compound  symmetry  system  theory  D_calc [g/cm^3]  cohesive energy [eV per atom]  Fermi-level density of states [per eV per atom]
Pb2Hf2B  R-3m  no spin  DFT (r2SCAN)  12.03  5.28  0.292